Simulation summary

| crystal | space group | functional | result |
|---|---|---|---|
| ScPd<sub>2</sub>Sb | P6<sub>3</sub>/mmc, no. 194 | PET-OMat-S (machine-learned potential) | cell volume V (Z = 2) 152.1 Å³ |
| Zn<sub>3</sub>GaN<sub>4</sub> | P-43m, no. 215 | DFT-r2SCAN | unit cell volume 92.73 Å³; number of formula units Z 1 |
| La<sub>3</sub>Au<sub>3</sub>Bi<sub>2</sub>AsH<sub>3</sub> | R3, no. 146 | PET-MAD-S 1.6 (machine-learned potential) | cell volume (hexagonal axes, 36 atoms) 763.5 Å³; volume per atom 21.21 Å³ |
| NiAs-type scandium monotelluride | P6<sub>3</sub>/mmc, no. 194 | PET-OMat-S (machine-learned potential) | unit cell volume 103.9 Å³; number of atoms in the cell 4 |
| Zn3Fe2SiS8 | P-4 | DFT-r2SCAN | unit cell volume (Z = 1) 283.6 Å³ |
| ZnTiGa2 | P4/mmm | DFT-HSE06 | volume of the unit cell (4 atoms) 60.05 Å³ |
| LuTaGe | P4/nmm, no. 129 | DFT-r2SCAN | unit-cell volume (Z = 2) 120.3 Å³ |
| GeGaPSe | P3m1, no. 156 | DFT (LDA) | unit cell volume (Z = 1) 87.42 Å³ |
| ordered YSc<sub>2</sub>Al<sub>0.5</sub>In<sub>0.5</sub>N<sub>4</sub> | P-1, no. 2 | MACE-MPA-0 (machine-learned potential) | cell volume (16 atoms) 194.5 Å³ |
| CsRb<sub>3</sub>I<sub>8</sub> | Cm, no. 8 | rev-vdW-DF2 | unit-cell volume 1256 Å³; number of formula units Z 2 |
| KTcBr<sub>5</sub> | P-1, no. 2 | r2SCAN+rVV10 | volume of the conventional unit cell (14 atoms) 417.2 Å³; volume per atom 29.80 Å³ |
| CsVO2(SO4) | Pbcm | DFT-r2SCAN | volume of the conventional unit cell 589.3 Å³; number of atoms in the cell 36; volume per atom 16.37 Å³ |